Task: estimate the DFT (r2SCAN) result for Ni$_{3}$SnTe$_{5}$ (space group No. 10).
Answer: D(E$_{F}$) 0.55 per eV per atom

Q: What does DFT (r2SCAN) give for Ga$_{3}$RhSc$_{2}$ (space group No. 69)?
A: The imaginary part of the interband dielectric function at 0.5 eV is 46, the imaginary part of the interband dielectric function at 0.75 eV is 33, the imaginary part of the interband dielectric function at 1 eV is 25, the imaginary part of the interband dielectric function at 1.25 eV is 25, the imaginary part of the interband dielectric function at 1.5 eV is 26 and the imaginary part of the interband dielectric function at 2 eV is 20.

Q: What does r2SCAN+U give for Ba$_{2}$La$_{2}$Mn$_{4}$O$_{11}$ (space group No. 65) (temperature: 600 K)?
A: The κ$_{lat}$ (a axis) is 2.1 W/(m·K), the lattice thermal conductivity along the b axis is 2.0 W/(m·K) and the c-axis phonon thermal conductivity k$_{ph}$ is 2.8 W/(m·K).

Task: estimate the DFT (r2SCAN) result for HfNbGe2Sb2 (space group P4mm).
Answer: elastic constant C$_{11}$ 208 GPa, elastic constant C$_{12}$ 75.6 GPa, elastic constant C$_{13}$ 64.6 GPa, elastic constant C$_{33}$ 249 GPa, elastic constant C$_{44}$ 81.4 GPa and elastic constant C$_{66}$ 112 GPa